Computed values

With r2SCAN meta-GGA, we obtain for PtIrSi (P4/nmm) a unit cell volume (6 atoms) of 89.51 Å³. Calculations on Re5Os3Pd4 (R3m) with r2SCAN meta-GGA yield a volume of the unit cell (hexagonal axes, 36 atoms) of 524.2 Å³ and a volume per atom of 14.56 Å³. Calculations on ordered HgGaS₀.₅Se₁.₅ (#156) with PBE+D3(BJ) yield a volume of the unit cell of 190.9 Å³ and a number of atoms in the cell of 8. Calculations on wolframite-type MnMoO₄ with PBE0 yield a unit cell volume of 137.4 Å³ and a number of atoms in the cell of 12. Calculations on RhCuAl₆ (#225) with TM yield a conventional cell volume (32 atoms) of 458.6 Å³. With DFT (PBEsol), we obtain for GaInPAs (#17) a volume of the conventional unit cell of 191.6 Å³ and a number of formula units Z of 2. With PET-OMat-S (machine-learned potential), we obtain for Ti₃NbMn₄ (#47) a cell volume V of 108.7 Å³, a number of formula units Z of 1 and a volume per atom of 13.58 Å³. Calculations on chalcopyrite AgAlSe₂ with MS0 yield a cell volume (16 atoms) of 392.8 Å³. Calculations on HfPt₂Si₂ (#139) with HISS+SOC yield a unit cell volume (10 atoms) of 157.1 Å³. With HSE06 hybrid DFT, we obtain for HfZr₂MoN₄ (#156) a conventional cell volume (8 atoms) of 89.86 Å³. Calculations on Rh₃In (#139) with PET-OMat-S (machine-learned potential) yield a unit cell volume of 123.9 Å³ and a number of atoms in the cell of 8. With r2SCAN+D3(BJ), we obtain for WPtTe₄ (#11) a volume of the unit cell of 318.7 Å³ and a number of atoms in the cell of 12. Calculations on Ta₃GeSn₂ (#156) with r2SCAN meta-GGA yield a unit-cell volume (Z = 1) of 137.0 Å³. With PET-OMAD-S (machine-learned potential), we obtain for In4AlBAs6 (C222) a volume of the conventional unit cell (24 atoms) of 585.3 Å³. With MACE-MPA-0 (machine-learned potential), we obtain for ZrVO4F (C2/m) a conventional cell volume (Z = 4) of 397.0 Å³. With MACE-MPA-0 (machine-learned potential), we obtain for W₂TaMoGe₂Si₆ (#107) a unit cell volume of 338.5 Å³ and a number of atoms in the cell of 24.